{"formula": "CsRb₂Ir₃Te₆", "sg": "#8", "xc": "PBEsol", "remark": "doubtful", "mean electronic relative permittivity": 12.84, "long-wavelength refractive index (mean over directions)": 3.583}
{"formula": "RbMgH₂F", "sg": "#123", "xc": "PBEsol+D3(BJ)-ATM", "mean electronic relative permittivity": 3.163, "long-wavelength refractive index (mean over directions)": 1.778, "birefringence (extraordinary less ordinary index)": -0.092}
{"formula": "KAgF₂", "sg": "#194", "case": "(112̄0) in-plane biaxial strain of -1.5%", "xc": "PBEsol", "mean electronic relative permittivity": 2.803, "long-wavelength refractive index (mean over directions)": 1.674}
{"formula": "CsIrSe₂", "sg": "#166", "xc": "PBEsol", "remark": "doubtful", "mean electronic relative permittivity": 11.28, "long-wavelength refractive index (mean over directions)": 3.359}
{"formula": "Ba₃CaS₄", "sg": "#65", "xc": "PBEsol", "mean electronic relative permittivity": 5.106, "long-wavelength refractive index (mean over directions)": 2.260}
{"formula": "ZnWO₄", "sg": "#88", "xc": "r²SCAN", "mean electronic relative permittivity": 4.653, "long-wavelength refractive index (mean over directions)": 2.157, "birefringence (extraordinary less ordinary index)": -0.135, "expt.": "ZnWO4 (P2/c): refractive index 2.2"}
{"formula": "NaLuBi2O6", "sg": "R3", "xc": "PBEsol", "remark": "doubtful", "mean electronic relative permittivity": 7.122, "long-wavelength refractive index (mean over directions)": 2.669}
{"formula": "AlAs", "case": "+1.5% [110] uniaxial strain", "xc": "AK13", "mean electronic relative permittivity": 7.381, "long-wavelength refractive index (mean over directions)": 2.717, "expt.": "unstrained AlAs (F-43m): electronic permittivity 8.16 (300 K); unstrained AlAs (zincblende, F-43m): refractive index 3.178 (at 573 nm)"}
{"formula": "NaAgLiRhH6", "sg": "F-43m", "xc": "LDA", "mean electronic relative permittivity": 6.088, "long-wavelength refractive index (mean over directions)": 2.467, "birefringence (extraordinary less ordinary index)": 0.000}
{"formula": "delafossite YCuO₂", "sg": "#166", "xc": "LDA", "mean electronic relative permittivity": 4.927, "long-wavelength refractive index (mean over directions)": 2.220, "birefringence (extraordinary less ordinary index)": -0.111}
{"formula": "K₃NaSiCN₄", "sg": "#8", "xc": "r²SCAN", "mean electronic relative permittivity": 2.937, "long-wavelength refractive index (mean over directions)": 1.714}
{"formula": "Cs2InI5", "sg": "P4/mmm", "xc": "PBEsol", "remark": "doubtful", "mean electronic relative permittivity": 3.977, "long-wavelength refractive index (mean over directions)": 1.994}